Computed values

We ran r2SCAN on inverse spinel NiIn₂S₄ (space group Imma, no. 74) and found that its E_form is -0.7 eV per atom.
We ran r2SCAN+rVV10 on triclinic Pd(NH₃)₂(NO₂)₂ (space group P1̄, no. 2) and found that its E_form is -0.4 eV per atom.
When zero-dimensional perovskite Cs₄PbBr₆ is calculated with HSEsol, the E_form is -1.7 eV per atom.
When tetragonal Ca₄Tl₃Sn (space group P4/mmm, no. 123) is calculated with r2SCAN, the E_form is -0.6 eV per atom.
When trigonal RbLiMoO₄ (space group P31c, no. 159) is calculated with PBEsol, the E_form is -2.2 eV per atom.
We ran r2SCAN on cubic Mg₂PdIn (space group F4̄3m, no. 216) and found that its E_form is -0.4 eV per atom.
When Pb3Mn2PaO9 (space group P-3m1) is calculated with r2SCAN+U, the E_form is -2.1 eV per atom.
We ran WC on rhombohedral BaScB₂O₆ (space group R3̄, no. 148) (remark: doubtful: it includes the strain energy of another functional's geometry) and found that its E_form is -2.8 eV per atom.
We ran r2SCAN on tetragonal Sc₄TaN₅ (space group I4/m, no. 87) and found that its E_form is -2.0 eV per atom.
When trigonal FrV₂SbO₈ (space group P3̄, no. 147) is calculated with r2SCAN, the E_form is -2.3 eV per atom.
When monoclinic RbNbCl₆ (space group C2/c, no. 15) is calculated with r2SCAN+rVV10, the E_form is -1.8 eV per atom.
When orthorhombic CoSc₃O₇ (space group Amm2, no. 38) is calculated with r2SCAN, the E_form is -2.8 eV per atom.
When orthorhombic Ba₃TeSe₂ (space group Immm, no. 71) is calculated with r2SCAN+rVV10, the E_form is -2.3 eV per atom.
We ran r2SCAN on a randomly mixed alloy of Ta₂.₅Nb₂.₅Si₃ (space group I4/mcm, no. 140) and found that its E_form is -0.7 eV per atom.
We ran r2SCAN on Hf3Rh2Al3 (space group P-62m) and found that its E_form is -0.7 eV per atom.
We ran SevenNet-l3i5 (machine-learned potential) on orthorhombic NaCu₃ZrTe₂S₂ (space group Cmm2, no. 35) and found that its E_form is -0.6 eV per atom.
When hexagonal Hf₂CBi (space group P6₃/mmc, no. 194) is calculated with r2SCAN, the E_form is -0.7 eV per atom.
When CaCu2SiAs (space group I4mm) is calculated with PBEsol, the E_form is -0.5 eV per atom.
We ran LAK on Mg4NbBiN6 (space group Cm) (remark: doubtful: it includes the strain energy of another functional's geometry) and found that its E_form is -0.7 eV per atom.
When Rb2TcOCl5 (space group I4mm) is calculated with r2SCAN+rVV10, the E_form is -1.7 eV per atom.
When CuSiP2 (space group I-42d) is calculated with SCAN (remark: doubtful: it includes the strain energy of another functional's geometry), the E_form is -0.2 eV per atom.
When monoclinic AlRhTiO₅ (space group P2/c, no. 13) (non-spin-polarized) is calculated with r2SCAN+U, the E_form is -2.5 eV per atom.
When SrFe12O19 (space group P63/mmc) is calculated with PBEsol, the E_form is -1.4 eV per atom.
We ran r2SCAN on monoclinic Li₂IrSe₆ (space group P2₁/c, no. 14) (non-spin-polarized) and found that its E_form is -0.6 eV per atom.
We ran r2SCAN on monoclinic InGa₃SbAs₃ (space group Pm, no. 6) and found that its E_form is -0.4 eV per atom.
When cubic Li₃(NH₃)₁₂AsSe₄ (space group I4̄3m, no. 217) is calculated with r2SCAN+rVV10, the E_form is -0.5 eV per atom.
We ran r2SCAN on monoclinic Pd₁₁Si₄F₄ (space group P2₁, no. 4) (non-spin-polarized) and found that its E_form is -1.1 eV per atom.
We ran r2SCAN on cubic Na₃Pd (space group Fm3̄m, no. 225) and found that its E_form is 0.0 eV per atom.
We ran r2SCAN on monoclinic Hf₂ON₂ (space group C2/m, no. 12) and found that its E_form is -2.4 eV per atom.
As measured, CuCN (phase not stated) has a formation enthalpy of 95 kJ/mol (298 K). When hexagonal CuCN (space group P6mm, no. 183) is calculated with r2SCAN+D3(BJ), the E_form is 0.3 eV per atom.
When cubic WMnRuAl (space group F4̄3m, no. 216) is calculated with r2SCAN, the E_form is -0.3 eV per atom.
We ran r2SCAN+rVV10 on monoclinic PbGe₃S₄ (space group Pm, no. 6) and found that its E_form is -0.4 eV per atom.